First-principles data

When barium lutetium iron oxide (BaLuFe3O7) (space group P312) is calculated with r2SCAN, the density is 5.75 g/cm³, the energy above competing phases is 8 meV/atom and the cohesive energy is 5.76 eV/atom. When B11 ZrAg (space group P4/nmm) (at 9 GPa) is calculated with r2SCAN, the resistivity times mean free path, ρλ (in the basal plane) is 11.51 10⁻¹⁶ Ω m² and the resistivity times mean free path, ρλ (along c) is 15.57 10⁻¹⁶ Ω m². When Cu2ZnAl (space group Fm-3m) is calculated with PBE, the net magnetic moment is 0.00 μB per atom. We ran r²SCAN+rVV10 on B2 PdIn and found that its net magnetic moment is 0.00 μB per atom. When CsRbI2 (space group P4/mmm) is calculated with r²SCAN+rVV10, the density is 4.44 g/cm³, the energy above competing phases is 3 meV/atom and the cohesive energy is 2.88 eV/atom. We ran r2SCAN on trigonal K$_{2}$Sr$_{2}$Pt (space group P$\bar{3}$m1, no. 164) and found that its volume is 51.5 Å³ per atom. When triclinic Cr$_{2}$VMoO$_{8}$ (space group P1, no. 1) is calculated with r²SCAN+U, the largest atomic moment is 2.33 μB, the magnetisation is 0.00 T and the lead of parallel spins over the best other order is -20 meV per magnetic atom. When CsNaPt (space group Pnma) is calculated with PBE, the formation energy is -0.02 eV per atom.